| compound | space group | method | remark | result | lab value |
|---|---|---|---|---|---|
| CoCu8 | I4/mmm, tetragonal | PBEsol+DMFT | - | coefficient of the T-linear term in the electronic heat capacity 48.303 mJ/(mol K²) | - |
| Be2AsN3 | Cmc2_1, orthorhombic | r²SCAN | - | frequency of the lowest Γ-point optical mode (negative values denote imaginary frequencies) 220.2 cm⁻¹; average linear thermal expansion coefficient at room temperature 4.227 ppm/°C; Grüneisen coefficient at a temperature of 300 K 0.964; Cp at room temperature 83.34 J/(mol K); 298.15 K entropy 51.738 J/(mol K) | - |
| Cs2ZrSe3 | Cmcm | r2SCAN+rVV10 | - | 50 K vibrational entropy 68.4 J/(mol K); 100 K vibrational entropy 138.6 J/(mol K); 200 K vibrational entropy 228.6 J/(mol K); 298 K vibrational entropy 285.6 J/(mol K); 600 K vibrational entropy 388.2 J/(mol K); 1000 K vibrational entropy 464.4 J/(mol K) | - |
| BaMg2Ni | Cmcm, orthorhombic | r²SCAN | - | E_hull 83 meV/atom; cohesive energy 2.56 eV atom⁻¹; DOS at EF 0.65 per eV per atom; band-structure Sommerfeld coefficient γ_band 6.16 mJ/(mol K²); calculated density 3.89 g/cm³ | - |
| CaMnSiO4 | Pnma | r2SCAN+U | - | 50 K vibrational entropy 5.6 J/(mol K); 100 K vibrational entropy 28.0 J/(mol K); 200 K vibrational entropy 79.8 J/(mol K); 298 K vibrational entropy 125.3 J/(mol K); 600 K vibrational entropy 225.4 J/(mol K); 1000 K vibrational entropy 309.4 J/(mol K) | - |
| Ni3Pt7 | C2/m | r²SCAN | - | E_hull 22 meV/atom; cohesive energy 5.47 eV atom⁻¹; DOS at EF 0.99 per eV per atom; band-structure Sommerfeld coefficient γ_band 23.2 mJ/(mol K²); calculated density 18.15 g/cm³; formation energy with SOC -0.083 eV atom⁻¹ | Pt0.7Ni0.3 (alloy, Fm-3m): formation enthalpy = -7.238 kJ/mol (298 K, solid solution, from solid Pt and Ni) |
| MnFe2Co3Si6 | C2/m, monoclinic | PBEsol+DMFT | - | coefficient of the T-linear term in the electronic heat capacity 35.50 mJ/(mol K²) | - |
| Zr2Co3 | Immm, orthorhombic | r²SCAN | - | E_hull 100 meV/atom; cohesive energy 5.29 eV atom⁻¹; DOS at EF 0.90 per eV per atom; band-structure Sommerfeld coefficient γ_band 10.60 mJ/(mol K²); calculated density 7.74 g/cm³ | - |
| Fe6CoRu | R-3m | r²SCAN | - | E_hull 34 meV/atom; cohesive energy 4.91 eV atom⁻¹; DOS at EF 0.48 per eV per atom; band-structure Sommerfeld coefficient γ_band 8.96 mJ/(mol K²); calculated density 8.56 g/cm³ | - |
| Fe5BGe2 | I4/mcm, tetragonal | PBEsol+DMFT | - | coefficient of the T-linear term in the electronic heat capacity 75.184 mJ/(mol K²) | - |
| Ga2SiF6 | Pnnm, orthorhombic | r²SCAN | - | 50 K vibrational entropy 47.7 J/(mol K); 100 K vibrational entropy 104.4 J/(mol K); 200 K vibrational entropy 190.8 J/(mol K); 298 K vibrational entropy 257.4 J/(mol K); 600 K vibrational entropy 396.0 J/(mol K); 1000 K vibrational entropy 505.8 J/(mol K) | - |
| Mn5Si3-type Mo5Si3 | - | r²SCAN | - | E_hull 101 meV/atom; cohesive energy 5.57 eV atom⁻¹; DOS at EF 0.83 per eV per atom; band-structure Sommerfeld coefficient γ_band 15.76 mJ/(mol K²); calculated density 8.13 g/cm³ | density = 8.17 g/cm³ (hexagonal, stabilized by carbon) |
| non-crystalline SnTeS (atomic ratio Sn:Te:S = 7:62:31) | - | r2SCAN+rVV10 | a learned potential made the glass | phonon contribution to the entropy at room temperature 5.44 k_B per atom; zero point energy EZP 23.8 meV/atom | - |
| Ni3Ti-type HfPt3 | - | r²SCAN | - | 50 K vibrational entropy 18.0 J/(mol K); 100 K vibrational entropy 60.4 J/(mol K); 200 K vibrational entropy 120.4 J/(mol K); 298 K vibrational entropy 158.4 J/(mol K); 600 K vibrational entropy 227.2 J/(mol K); 1000 K vibrational entropy 278.0 J/(mol K) | - |
| a-WMo (atomic ratio W:Mo = 55:45) | - | r²SCAN | a learned potential made the glass; some cells are partly ordered | electronic density of states at the Fermi energy 0.75 per eV per atom; γ_band 2.2 ×10⁻⁴ k_B/K per atom | - |
| ScRhPtZn | F-43m, cubic | PBEsol+DMFT | - | coefficient of the T-linear term in the electronic heat capacity 4.996 mJ/(mol K²) | - |